Calculated properties

[r²SCAN+D4] pyroxene-type BiGaO3: unit cell volume = 274.8 Å³, number of atoms in the cell = 20
[LDA] Co (space group Fm-3m): unit-cell volume (4 atoms) = 40.21 Å³
[r²SCAN+rVV10] TiTaB2 (space group Amm2): unit-cell volume (Z = 2) = 86.54 Å³
[SevenNet-l3i5 (machine-learned potential)] CdMnS2 (space group P3m1) (remark: not the ground state): unit cell volume (4 atoms) = 96.74 Å³
[Stillinger-Weber (force field)] HgZnSSe (space group P63mc): unit cell volume = 192.1 Å³, number of formula units Z = 2
[r2SCAN] Cu2FeTi3S8 (space group R-3m): volume of the unit cell (hexagonal axes) = 744.7 Å³, number of atoms in the cell = 42, volume per atom = 17.73 Å³
[OFR2] Sr3NbFe2Se9 (space group P-3m1): unit-cell volume (15 atoms) = 357.6 Å³, volume per atom = 23.84 Å³
[Stillinger-Weber (force field)] Cd5SSeTe3 (space group Cm): cell volume = 613.8 Å³, number of formula units Z = 2
[PBEsol] vanadium ditelluride (VTe2) (space group Pa-3): volume of the unit cell = 292.2 Å³, number of formula units Z = 4
[PBEsol] zinc metagermanate (ZnGeO3) (space group Amm2): cell volume V (10 atoms) = 142.5 Å³
[EAM (force field)] WMoAl10 (space group P312): unit cell volume = 203.7 Å³, number of atoms in the cell = 12, volume per atom = 16.97 Å³
[r2SCAN] Ca2(O2)F2 (space group C2/m): cell volume V (Z = 2) = 156.6 Å³, volume per atom = 13.05 Å³
[PBEsol] InGa4P5 (space group R3m): cell volume (hexagonal axes) = 633.8 Å³, number of formula units Z = 3, volume per atom = 21.13 Å³
[r2SCAN] BaSeF6 (space group R-3m): volume of the conventional unit cell (hexagonal axes) = 356.6 Å³, number of atoms in the cell = 24
[r2SCAN] CdZn4O5 (space group Cc): conventional cell volume = 504.8 Å³, number of atoms in the cell = 40, volume per atom = 12.62 Å³
[r2SCAN] Ti5Mn24 (space group I-43m): unit cell volume = 825.3 Å³, number of atoms in the cell = 58, volume per atom = 14.23 Å³
[PBEsol] NaAgGa2Se4 (space group I-42m): cell volume (Z = 2) = 406.1 Å³, volume per atom = 25.38 Å³
[r2SCAN] MgCoSb (space group R-3m): unit cell volume (hexagonal axes, Z = 6) = 324.2 Å³
[r2SCAN] CsTlMo2O8 (space group P-3m1): volume of the unit cell = 251.3 Å³, number of atoms in the cell = 12
[r2SCAN] TiAu2Ga (space group P4/mmm): unit-cell volume = 67.65 Å³, number of atoms in the cell = 4
[AM05] L10 PtV: unit cell volume (Z = 1) = 27.37 Å³
[PBE] MgHg (space group Pm-3m): unit cell volume = 42.94 Å³, number of formula units Z = 1
[r2SCAN] iridium (Ir): unit cell volume (4 atoms) = 56.81 Å³, volume per atom = 14.20 Å³
[r2SCAN] Zr3Ti2Si3 (space group P63/mcm): unit cell volume = 280.0 Å³, number of formula units Z = 2